DFT results

## (V0.125Fe0.875)2O3 in R-3c, random solid solution
HSE06 results
computed band-gap energy: 2.25 eV

## SnMgTe2 in P3m1
PBE0-1/3 results
remark: doubtful
computed band-gap energy: 0.96 eV

## TiRh6Ge in P4/mmm
HSE06 results
computed band-gap energy: 0.00 eV

## InGa2Se3 in C2/m
HSE06+D3(BJ) results
computed band-gap energy: 1.83 eV

## In3GaTe4, sheet, -1.5% uniaxial strain along a shortest lattice vector
HSE06@PBE results
computed band-gap energy: 2.05 eV

## WNi3Mg2 in P4/mmm
LDA results
computed band-gap energy: 0.00 eV

## FrU(PO4)2 in P-3m1
HSE06 results
computed band-gap energy: 4.00 eV

## Cd2Al2Se3Te2 in P-3m1, (0001) in-plane biaxial strain of +3%
rMS-RPBEl results
computed band-gap energy: 1.30 eV

## Ag5Pd in R32
HSE06 results
computed band-gap energy: 0.00 eV

## Tl3AsS3 in R3m, (0001) in-plane biaxial strain of -0.8%
PBEsol results
computed band-gap energy: 0.71 eV

## Si5C in P3m1
r2SCAN+SOC results
computed band-gap energy: 0.00 eV

## Na2LaBiTeS3 in Pm, -0.5% uniaxial strain along [001]
r2SCAN0 results
computed band-gap energy: 3.25 eV

## ZrSnSe3Te in Cc
r2SCAN+D3(BJ) results
remark: doubtful: so small a gap may close between the k-points
computed band-gap energy: 0.09 eV

## Zn2GeBr6 in C2/c
HSE06 results
computed band-gap energy: 3.60 eV

## InGeTe3 in R-3
r2SCAN+rVV10 results
computed band-gap energy: 0.87 eV

## Sr2Pd12Ge7 in P-6
HSE06 results
computed band-gap energy: 0.00 eV

## K2ReBr4F2 in C2/m
HSE06 results
computed band-gap energy: 2.68 eV

## Nd2V2O4(SeO3)4·H2O in C2/c
HSE06 results
remark: 4f levels left out
computed band-gap energy: 3.40 eV

## NaMnIBr2 in P2_1/m
HSE06 results
computed band-gap energy: 3.84 eV

## C15H9Br3N2O4S in P-1
HSE06 results
computed band-gap energy: 3.41 eV

## Y3Zn2Ga in P-3m1, (0001) in-plane biaxial strain of +2.4%
PBEsol results
computed band-gap energy: 0.00 eV

## LiAgF2 in P6_3/mmc
r²SCAN results
computed band-gap energy: 2.22 eV

## Ba2GaTaO6 in Fm-3m
HSE06@PBE results
computed band-gap energy: 5.80 eV

## C34H28N4 in C2/m, at 3 GPa
r2SCAN+D3(BJ)-ATM results
computed band-gap energy: 1.01 eV